First-principles data

cubic spinel zinc thioindate / DFT-r2SCAN / mean phonon frequency (Zn) 133 cm-1 / mean phonon frequency (In) 120 cm-1 / mean phonon frequency (S) 249 cm-1
VSiO(PO4)2 [P4/ncc] / r²SCAN+U / mean phonon frequency (V) 346 cm-1 / mean phonon frequency (Si) 602 cm-1 / mean phonon frequency (P) 654 cm-1 / mean phonon frequency (O) 534 cm-1
RbBiS4C4N4 [P2_12_12] / DFT-r2SCAN / mean phonon frequency (Rb) 55 cm-1 / mean phonon frequency (Bi) 77 cm-1 / mean phonon frequency (C) 755 cm-1 / mean phonon frequency (N) 555 cm-1 / mean phonon frequency (S) 225 cm-1
black dioptase (copper(II) metasilicate) [R-3] / DFT-r2SCAN / mean phonon frequency (Cu) 219 cm-1 / mean phonon frequency (Si) 586 cm-1 / mean phonon frequency (O) 524 cm-1
CdSO4·H2O [P2_1/c] / DFT-r2SCAN / mean phonon frequency (Cd) 117 cm-1 / mean phonon frequency (H) 1699 cm-1 / mean phonon frequency (S) 677 cm-1 / mean phonon frequency (O) 488 cm-1
CrAlPdO6 [P4_2nm] / DFT-r2SCAN / mean phonon frequency 442 cm-1 / Debye temperature of the mean phonon frequency 849 K / widest phonon gap 24 cm-1 / zero point energy 82.3 meV/atom / isochoric specific heat at 298 K 0.547 J/(g K)
Hf2N2S [P63/mmc] / DFT-r2SCAN / mean phonon frequency (Hf) 154 cm-1 / mean phonon frequency (N) 564 cm-1 / mean phonon frequency (S) 259 cm-1
2H-YCuO2 [P63/mmc] / DFT-r2SCAN / mean phonon frequency (Y) 181 cm-1 / mean phonon frequency (Cu) 160 cm-1 / mean phonon frequency (O) 435 cm-1
MgAgAsO4 [I-4] / DFT-r2SCAN / mean phonon frequency (Ag) 74 cm-1 / mean phonon frequency (Mg) 347 cm-1 / mean phonon frequency (As) 322 cm-1 / mean phonon frequency (O) 455 cm-1
Ba3Si4P6 [P2_1/m] / DFT-r2SCAN / mean phonon frequency (Ba) 77 cm-1 / mean phonon frequency (Si) 331 cm-1 / mean phonon frequency (P) 260 cm-1
InCrO4 [Cmcm] / r²SCAN+U / mean phonon frequency (In) 159 cm-1 / mean phonon frequency (Cr) 388 cm-1 / mean phonon frequency (O) 437 cm-1
NiBi3 [Pnma] / r²SCAN+rVV10 / mean phonon frequency (Ni) 160 cm-1 / mean phonon frequency (Bi) 64 cm-1
AlRhZrMg [F-43m] / DFT-r2SCAN / mean phonon frequency (Mg) 279 cm-1 / mean phonon frequency (Zr) 183 cm-1 / mean phonon frequency (Rh) 134 cm-1 / mean phonon frequency (Al) 261 cm-1
ordered Sr0.5Ca0.5TiGeO5 [P2_1] / DFT-r2SCAN / mean phonon frequency (Sr) 139 cm-1 / mean phonon frequency (Ca) 197 cm-1 / mean phonon frequency (Ti) 309 cm-1 / mean phonon frequency (Ge) 301 cm-1 / mean phonon frequency (O) 447 cm-1
Sn3Se4 [R-3m] / r²SCAN+rVV10 / mean phonon frequency (Sn) 98 cm-1 / mean phonon frequency (Se) 118 cm-1
NaYSiS4 [P21] / DFT-r2SCAN / mean phonon frequency (Na) 107 cm-1 / mean phonon frequency (Y) 138 cm-1 / mean phonon frequency (Si) 402 cm-1 / mean phonon frequency (S) 241 cm-1
silver aluminium oxide (AgAlO2) [P6_3/mmc] / DFT-r2SCAN / mean phonon frequency (Ag) 139 cm-1 / mean phonon frequency (Al) 416 cm-1 / mean phonon frequency (O) 504 cm-1
Sr2LiNH2 [Pnma] / DFT-r2SCAN / mean phonon frequency (Li) 356 cm-1 / mean phonon frequency (Sr) 125 cm-1 / mean phonon frequency (N) 351 cm-1 / mean phonon frequency (H) 693 cm-1
TiC2N6H12F6 [C2/m] / r²SCAN+rVV10 / mean phonon frequency (Ti) 355 cm-1 / mean phonon frequency (C) 1011 cm-1 / mean phonon frequency (N) 658 cm-1 / mean phonon frequency (H) 1720 cm-1 / mean phonon frequency (F) 278 cm-1